| compound | space group | system | method | remark | result |
|---|---|---|---|---|---|
| Y2HfCu4Ge4 | Immm | - | DFT-r2SCAN | - | C44 73.5 GPa; C55 69.7 GPa; C66 99.5 GPa |
| Sm3GaO6 | Cmc21 | - | DFT-r2SCAN | - | depth of the electron polaron state below the conduction band minimum 2.14 eV; self-trapping energy of the electron polaron 0.41 eV |
| LiGeBiTe3 | P3m1, trigonal | - | DFT-r2SCAN | - | bulk modulus B0 32 GPa |
| yttrium scandium oxide YSc3O6 | R-3, rhombohedral | - | DFT-r2SCAN | - | isotropic shear modulus μ (Hill approximation) 80.02 GPa; VRH Young's modulus 202.8 GPa; elastic tensor component C11 316.5 GPa; elastic tensor component C12 121.2 GPa; elastic tensor component C13 69.17 GPa |
| thallium cadmium chloride TlCdCl3 | Pnma, orthorhombic | - | r²SCAN+rVV10 | - | C11 35.8 GPa; C12 24.0 GPa; C13 23.5 GPa; C22 50.4 GPa; C23 22.5 GPa; C33 44.9 GPa |
| 2H-WS2 | P6_3/mmc, hexagonal | applied [11-20]–[1-100] shear of +2.4% | r²SCAN+rVV10 | doubtful | electron effective mass m* 0.53 mₑ |
| LaBi2Sn3O6Br3 | Cm, monoclinic | - | MACE-MPA-0 (machine-learned potential) | - | E_form -1.73 eV per atom |
| AgScSiSe4 | I-4, tetragonal | - | DFT-r2SCAN | - | electron effective mass m* 0.79 mₑ |
| lithium platinum hydride Li5Pt2H9 | I4/mcm, tetragonal | - | DFT-r2SCAN | - | E_form -0.48 eV per atom |
| Sr-Pt-Al compound Sr2PtAl | R3m, rhombohedral | - | r²SCAN+rVV10 | - | density of states at the Fermi level with spin-orbit coupling 0.82 per eV per atom |
| Ti-Mo-Zn compound TiMoZn6 | P4/mmm, tetragonal | - | DFT-r2SCAN | metallic, and in good metals electrons carry most of the heat | K/μ 1.78; compressional wave velocity 5.45 km/s; transverse elastic wave velocity vt 3.09 km/s; average speed of sound 3.44 km/s; TD 422 K; minimum lattice contribution to the thermal conductivity 1.1 W m-1 K-1 |
| Hf-Fe-Ni compound Hf2FeNi | P4/mmm, tetragonal | - | r²SCAN + SOC | - | μ₀M_spin 0.19 T |
| HfTaNbWC4 | Cm, monoclinic | uniaxial [001] strain of -0.5% | DFT-HSE06 | - | computed bandgap energy 0.00 eV |
| bismuth platinum oxide BiPt2O6 | P-31m, trigonal | - | DFT-r2SCAN | - | bulk modulus B0 146 GPa |
| La-Ti-Au-Al compound La2TiAu3Al4 | P-4m2, tetragonal | - | DFT-r2SCAN | - | La 5d partial density of states at the Fermi level per eV per La atom 0.82; La 4f partial density of states at the Fermi level per eV per La atom 0.10; Ti 3d partial density of states at the Fermi level per eV per Ti atom 1.96; Au 5d partial density of states at the Fermi level per eV per Au atom 0.12; Al 3p partial density of states at the Fermi level per eV per Al atom 0.50 |
| Ge2SSe2Te | P3m1, trigonal | lattice parameters set to Zr2SSe2Te values | DFT (LDA) | - | electronic DOS in a window of about ±0.2 eV centered on the Fermi energy 0.419 states/eV per atom |